DFT results

When HfTiCoCu (space group F-43m) is calculated with r2SCAN, quasi-harmonic to first order, the average linear CTE at 300 K (r2SCAN) is 8.0 ppm/°C, the average linear thermal expansion coefficient from 300 to 1000 K calculated with r2SCAN is 8.2 ppm/°C, the Grüneisen γ (300 K, r²SCAN) is 1.30 and the thermal pressure coefficient αK_T at 300 K calculated with r²SCAN is 3.42 MPa/K.
When pyrochlore Tm₂Mn₂O₇ is calculated with r2SCAN, quasi-harmonic to first order, the average linear CTE at 300 K (r2SCAN) is 7.8 ppm/°C, the average linear thermal expansion coefficient from 300 to 1000 K calculated with r2SCAN is 9.2 ppm/°C, the Grüneisen γ (300 K, r²SCAN) is 1.76 and the thermal pressure coefficient αK_T at 300 K calculated with r²SCAN is 5.05 MPa/K.
We ran r2SCAN, quasi-harmonic to first order on Mg₂Si₂As₃P (space group C2) and found that its average linear CTE at 300 K (r2SCAN) is 4.7 ppm/°C, its average linear thermal expansion coefficient from 300 to 1000 K calculated with r2SCAN is 5.6 ppm/°C, its Grüneisen γ (300 K, r²SCAN) is 0.59, its thermal pressure coefficient αK_T at 300 K calculated with r²SCAN is 0.94 MPa/K, its r2SCAN lattice thermal expansion coefficient (1/a)(da/dT) at 300 K is -1.2 ppm/°C and its axial thermal expansivity along b at T = 300 K from r²SCAN is 9.1 ppm/°C.
We ran r2SCAN, quasi-harmonic to first order on strontium lutetium oxide (SrLu₂O₄) (space group Pnma) and found that its average linear CTE at 300 K (r2SCAN) is 9.5 ppm/°C, its average linear thermal expansion coefficient from 300 to 1000 K calculated with r2SCAN is 10.53 ppm/°C, its Grüneisen γ (300 K, r²SCAN) is 1.50 and its thermal pressure coefficient αK_T at 300 K calculated with r²SCAN is 3.73 MPa/K.
When LiMgP (space group P4̄3m) is calculated with r2SCAN, quasi-harmonic to first order, the average linear CTE at 300 K (r2SCAN) is 17.04 ppm/°C, the average linear thermal expansion coefficient from 300 to 1000 K calculated with r2SCAN is 18.9 ppm/°C, the Grüneisen γ (300 K, r²SCAN) is 1.28 and the thermal pressure coefficient αK_T at 300 K calculated with r²SCAN is 2.51 MPa/K.
When Ti₃InC₂ MAX phase is calculated with r2SCAN, quasi-harmonic to first order, the average linear CTE at 300 K (r2SCAN) is 6.94 ppm/°C, the average linear thermal expansion coefficient from 300 to 1000 K calculated with r2SCAN is 8.2 ppm/°C, the Grüneisen γ (300 K, r²SCAN) is 1.36 and the thermal pressure coefficient αK_T at 300 K calculated with r²SCAN is 3.24 MPa/K.
When LiYS₂ (space group R3̄m) is calculated with r2SCAN+rVV10, quasi-harmonic to first order, the average linear CTE at 300 K (r2SCAN) is 21.9 ppm/°C, the Grüneisen γ (300 K, r²SCAN) is 1.77 and the thermal pressure coefficient αK_T at 300 K calculated with r²SCAN is 3.31 MPa/K.